DFT results

DFT-PBEsol gives RuNbSb half-Heusler a lowest optical phonon at the zone centre (negative if imaginary) of 189.0 cm⁻¹, a mean linear thermal expansion coefficient at 300 K of 5.872 10⁻⁶/K, a mean Grüneisen parameter at 300 K of 1.625, a heat capacity at constant pressure at 300 K of 70.41 J/(mol K) and an entropy at 298.15 K of 91.23 J/(mol K).
self-consistent phonons (a learned potential corrected by r2SCAN, on DFT's structure as the potential relaxed it when warm) gives CdNaSb in Pnma (temperature: 600) a lowest static frequency in the superlattice at 600 K by SCPH in a potential corrected to r2SCAN of 24 cm⁻¹, a static frequency of the softest mode that doubles the cell at 600 K by SCPH in a potential corrected to r2SCAN of 24 cm⁻¹, a static frequency of the lowest optical mode at Γ at 600 K by SCPH in a potential corrected to r2SCAN of 39 cm⁻¹, an anharmonicity σ at 600 K by SCPH in a potential corrected to r2SCAN of 0.42, a vibrational free energy at 600 K by SCPH in a potential corrected to r2SCAN of -230.6 meV per atom and a vibrational entropy at 600 K by SCPH in a potential corrected to r2SCAN of 185.7 J/(mol K).
a learned potential, quasi-harmonic to first order, at constant pressure, on a structure that the potential relaxed and DFT didn't predicts that Al3W2Zr3B in P63/mcm has a heat capacity at constant pressure at 300 K by a learned potential of 198.0 J/(mol K).
PET-OMAD-S (machine-learned potential) gives rock-salt ScP in Fm-3m a mean linear thermal expansion coefficient at 300 K of 11.31 10⁻⁶/K, a mean Grüneisen parameter at 300 K of 1.659, a heat capacity at constant pressure at 300 K of 44.82 J/(mol K) and an entropy at 298.15 K of 46.84 J/(mol K).
a learned potential, harmonic, on a structure that the potential relaxed and DFT didn't gives WGeSi in P4/nmm (element: Ge) a ratio of the lowest phonon gap's upper edge to its lower (1 if there is no gap) by a learned potential of 1, a zero-point energy by a learned potential of 41.6 meV per atom, a vibrational entropy at 298 K by a learned potential of 79.2 J/(mol K), a mean frequency of Ge's vibrations by a learned potential of 200 cm⁻¹ and a root-mean-square displacement of Ge along one axis at 298 K by a learned potential of 0.058 Å.
PBEsol, quasi-harmonic to first order, at constant pressure, with the electrons' part, if any predicts that NiMoP2 in P63/mmc has a heat capacity at constant pressure at 300 K by PBEsol of 87.6 J/(mol K).
PBEsol+DMFT at 600 K with a fixed double counting predicts that Ti5SiSb2 in I4/mcm (double counting: fixed, kelvin: 600) has a magnetic ions' share of the states at the poorer edge of the gap by DMFT, taken as 0 if there is no gap or a wide band sets it of 0.0 % and an electronic heat capacity coefficient by DMFT of 20.0 mJ/(mol K²).
r2SCAN+rVV10, harmonic, at constant volume gives Cs2Te in Fm-3m a harmonic heat capacity at 298 K by r2SCAN of 74.4 J/(mol K).
harmonic phonons (r2SCAN, with PBEsol's Born charges) gives KCu2F5 in Cmmm a ratio of the lowest phonon gap's upper edge to its lower (1 if there is no gap) by r2SCAN of 1, a zero-point energy by r2SCAN of 43.4 meV per atom, a vibrational entropy at 298 K by r2SCAN of 226.4 J/(mol K) and a harmonic heat capacity at 298 K by r2SCAN of 175.2 J/(mol K).
a learned potential, harmonic, at constant volume, on a structure that the potential relaxed and DFT didn't predicts that SnNa in I41/acd (element: Na) has a harmonic heat capacity at 298 K by a learned potential of 48.6 J/(mol K).
r2SCAN, harmonic predicts that Ba3Ho2O6 in R-3c has a ratio of the lowest phonon gap's upper edge to its lower (1 if there is no gap) by r2SCAN of 1.04, a zero-point energy by r2SCAN of 43.0 meV per atom and a vibrational entropy at 298 K by r2SCAN of 323 J/(mol K).
r2SCAN+D4, quasi-harmonic to first order, at constant pressure, with the electrons' part, if any predicts that Bi2Y6Se5S7 in Pm has a heat capacity at constant pressure at 300 K by r2SCAN of 474 J/(mol K).
PET-OMAD-S (machine-learned potential) gives Pb2SnS2Se in P-3m1 an entropy at 298.15 K of 283.86 J/(mol K).
PET-OMAD-S (machine-learned potential) gives D022 Al3Nb in I4/mmm an entropy at 298.15 K of 95.28 J/(mol K).
self-consistent phonons (a learned potential corrected by PBEsol, on DFT's structure as the potential relaxed it when warm) predicts that thortveitite-type Mg2P2O7 (temperature: 300) has a vibrational free energy at 300 K by SCPH in a potential corrected to PBEsol of 71.9 meV per atom, a vibrational entropy at 300 K by SCPH in a potential corrected to PBEsol of 164 J/(mol K) and a temperature from which it is stable by SCPH in a potential corrected to PBEsol of 170 K. As measured, Mg2P2O7 (P21/c) has a standard entropy of 37.02 cal/(mol K) (298 K).
DFT-PBEsol predicts that TiMgSe3 in R-3 has a lowest optical phonon at the zone centre (negative if imaginary) of 63.97 cm⁻¹, a mean linear thermal expansion coefficient at 300 K of 14.55 10⁻⁶/K, a mean Grüneisen parameter at 300 K of 1.550, a heat capacity at constant pressure at 300 K of 120.35 J/(mol K) and an entropy at 298.15 K of 179.25 J/(mol K).
DFT-PBEsol gives B2AlP2Sb in P3m1 an entropy at 298.15 K of 110.34 J/(mol K).
DFT-PBEsol predicts that TiAu2Al in Fm-3m has a lowest optical phonon at the zone centre (negative if imaginary) of 82.22 cm⁻¹, a mean linear thermal expansion coefficient at 300 K of 13.60 10⁻⁶/K, a mean Grüneisen parameter at 300 K of 2.592, a heat capacity at constant pressure at 300 K of 99.60 J/(mol K) and an entropy at 298.15 K of 174.36 J/(mol K).
a learned potential, harmonic, on a structure that the potential relaxed and DFT didn't predicts that CoZrH3 in Cmcm (element: H) has a ratio of the lowest phonon gap's upper edge to its lower (1 if there is no gap) by a learned potential of 3.57, a zero-point energy by a learned potential of 140.8 meV per atom, a vibrational entropy at 298 K by a learned potential of 65.0 J/(mol K), a mean frequency of H's vibrations by a learned potential of 1142 cm⁻¹ and a root-mean-square displacement of H along one axis at 298 K by a learned potential of 0.131 Å.
PET-OMAD, quasi-harmonic to first order, at constant pressure, on a structure that the potential relaxed and DFT didn't gives Ga2RhY in Cmcm a heat capacity at constant pressure at 300 K by a learned potential of 97.6 J/(mol K).
DFT-PBEsol predicts that Al3P2N in P3m1 has an entropy at 298.15 K of 118.14 J/(mol K).
r2SCAN+U, harmonic predicts that Li3Ni5FeO9 in Imm2 has a ratio of the lowest phonon gap's upper edge to its lower (1 if there is no gap) by r2SCAN+U of 1.09, a zero-point energy by r2SCAN+U of 61.9 meV per atom and a vibrational entropy at 298 K by r2SCAN+U of 317 J/(mol K).
PET-OMAD-S (machine-learned potential) predicts that BeHgS2 in R3m has a lowest optical phonon at the zone centre (negative if imaginary) of 63.67 cm⁻¹, a mean linear thermal expansion coefficient at 300 K of 6.302 10⁻⁶/K, a thermal expansion coefficient across the c axis at 300 K of 15.83 10⁻⁶/K, a thermal expansion coefficient along the c axis at 300 K of -12.76 10⁻⁶/K, a mean Grüneisen parameter at 300 K of 0.663 and a heat capacity at constant pressure at 300 K of 86.36 J/(mol K).
PET-OMAD-S (machine-learned potential) predicts that MoP in I41md has a lowest optical phonon at the zone centre (negative if imaginary) of 143.4 cm⁻¹, a mean linear thermal expansion coefficient at 300 K of 6.073 10⁻⁶/K, a mean Grüneisen parameter at 300 K of 1.591, a heat capacity at constant pressure at 300 K of 43.08 J/(mol K) and an entropy at 298.15 K of 44.44 J/(mol K).